Formula, Space group, Method, Remark, Result
CuCd2InSe4, I-42m, "r2SCAN, harmonic, at constant volume", -, "constant-volume heat capacity at 298 K (r2SCAN, harmonic approximation) 192.0 J/(mol K)"
LaYPSe, R3m, r2SCAN+rVV10, -, energy above the convex hull 16 meV/atom; cohesive energy 5.80 eV/atom; DOS(EF) 0.36 per eV per atom; bare Sommerfeld coefficient 3.40 mJ/(mol K²); crystal density 5.51 g/cm^3
V8Mn2Fe, C2/m, r²SCAN, -, energy above the convex hull 21 meV/atom; cohesive energy 4.50 eV/atom; DOS(EF) 0.53 per eV per atom; bare Sommerfeld coefficient 13.9 mJ/(mol K²); crystal density 6.94 g/cm^3
AlN₃Sc₂, P2/m, PET-OMAD-S (machine-learned potential), -, minimum optical phonon frequency ω_min at the Γ point (imaginary modes negative) 157.5 cm^-1; direction-averaged CLTE at room temperature 10.19 ×10⁻⁶ K⁻¹; Grüneisen coefficient at a temperature of 300 K 2.177; isobaric heat capacity at room temperature 113.52 J/(mol K); third-law entropy at 298.15 K 92.46 J/(mol K)
Ge₂HfO₈Sn, Cmmm, PET-OMAD-S (machine-learned potential), -, minimum optical phonon frequency ω_min at the Γ point (imaginary modes negative) 86.46 cm^-1; direction-averaged CLTE at room temperature 4.396 ×10⁻⁶ K⁻¹; Grüneisen coefficient at a temperature of 300 K 0.982; isobaric heat capacity at room temperature 223.8 J/(mol K); third-law entropy at 298.15 K 208.8 J/(mol K)
Ga₆Mo, Fm3̄m, PBEsol+DMFT, -, γ 16.590 mJ/(mol K²)
Bi₂O₁₀Se₃, C2/c, r²SCAN, -, constant-volume heat capacity at 50 K 81 J/(mol K); constant-volume heat capacity at 100 K 154 J/(mol K); constant-volume heat capacity at 200 K 240 J/(mol K); constant-volume heat capacity at 298 K 288 J/(mol K); constant-volume heat capacity at 600 K 345 J/(mol K); constant-volume heat capacity at 1000 K 363 J/(mol K)
Fe₂MnPd₆, C2/m, r²SCAN, -, energy above the convex hull 46 meV/atom; cohesive energy 4.34 eV/atom; DOS(EF) 0.57 per eV per atom; bare Sommerfeld coefficient 12.15 mJ/(mol K²); crystal density 10.24 g/cm^3
L12 Pd₃Sn, Pm3̄m, r²SCAN, -, entropy of lattice vibrations at 50 K 20.0 J/(mol K); entropy of lattice vibrations at 100 K 61.2 J/(mol K); entropy of lattice vibrations at 200 K 120.4 J/(mol K); entropy of lattice vibrations at 298 K 158.4 J/(mol K); entropy of lattice vibrations at 600 K 226.8 J/(mol K); entropy of lattice vibrations at 1000 K 277.6 J/(mol K)
GST-124 (GeSb2Te4), R3m, r2SCAN+rVV10, -, constant-volume heat capacity at 50 K 100.8 J/(mol K); constant-volume heat capacity at 100 K 148.4 J/(mol K); constant-volume heat capacity at 200 K 167.3 J/(mol K); constant-volume heat capacity at 298 K 171.5 J/(mol K); constant-volume heat capacity at 600 K 173.6 J/(mol K); constant-volume heat capacity at 1000 K 174.3 J/(mol K)
CaYAgTe2Se, Cmcm, r2SCAN+rVV10, -, constant-volume heat capacity at 50 K 72.0 J/(mol K); constant-volume heat capacity at 100 K 119.4 J/(mol K); constant-volume heat capacity at 200 K 141.0 J/(mol K); constant-volume heat capacity at 298 K 145.8 J/(mol K); constant-volume heat capacity at 600 K 148.8 J/(mol K); constant-volume heat capacity at 1000 K 149.4 J/(mol K)
glassy Ge₂₇Te₂₃Se₅₀ (at.%), -, r2SCAN+rVV10, a learned potential made the glass, vibrational entropy at 300 K 5.10 k_B per atom; zero-point energy 25.9 meV/atom
HfTiFe2, Fm-3m, r²SCAN, -, energy above the convex hull 72 meV/atom; cohesive energy 5.23 eV/atom; DOS(EF) 0.16 per eV per atom; bare Sommerfeld coefficient 1.52 mJ/(mol K²); crystal density 10.03 g/cm^3; heat of formation with spin-orbit effects included -0.147 eV/atom
Ag₂AuGa₂, C2/c, r²SCAN, -, energy above the convex hull 110 meV/atom; cohesive energy 2.99 eV/atom; DOS(EF) 0.27 per eV per atom; bare Sommerfeld coefficient 3.20 mJ/(mol K²); crystal density 10.43 g/cm^3; heat of formation with spin-orbit effects included -0.030 eV/atom
Ba₂La₂O₁₂W₂Zn, R3̄, "a learned potential, quasi-harmonic to first order, at constant pressure, on a structure that the potential relaxed and DFT didn't", -, MLIP-predicted specific heat at constant pressure at room temperature 384 J/(mol K)
Ag₇Au₅, Pmm2, r²SCAN, -, energy above the convex hull 23 meV/atom; cohesive energy 3.15 eV/atom; DOS(EF) 0.26 per eV per atom; bare Sommerfeld coefficient 7.4 mJ/(mol K²); crystal density 13.87 g/cm^3; heat of formation with spin-orbit effects included -0.049 eV/atom